First-principles data

* ordered Mg0.5Zn0.5TiO3 (R3, No. 146): rigid-ion Morse (force field) cell volume V (hexagonal axes) 313.9 Å³, number of atoms in the cell 30
* Cs3Y2ZrTe6 (C2/m, No. 12): r2SCAN+rVV10 cell volume V (Z = 2) 903.8 Å³, volume per atom 37.66 Å³